Calculated properties

MS2 predicts that Zr₃Au₂In (P4/mmm) has an electronic DOS in a window of about ±0.2 eV centered on the Fermi energy of 0.852 states/eV per atom.
r2SCAN gives barium zincate (BaZnO₂) (Cmcm) (at 600 K) a phononic part of the thermal conductivity of 2.4 W/(m K), a phonon thermal conductivity of the isotopically pure crystal of 2.4 W/(m K), a lattice thermal conductivity at a grain size of 100 nm of 1.9 W/(m K), a phononic thermal diffusivity of 0.92 mm²/s, a volumetric specific heat at constant volume of 2.57 MJ/(m³ K) and a heat-capacity-weighted phonon–phonon linewidth in per cent of frequency of 7.5.